formula & symmetry & case & method & surface electron affinity [eV] \\
\hline
monoclinic ordered Si$_{0.5}$Ge$_{0.5}$ & No. 11 & (010) surface plane, 7.8 Å thick hydrogen-passivated film & HISS & 3.07 \\
Zr2N2O & I4/mmm & (101) surface, 3.8 Å film & r2SCAN & 1.96 \\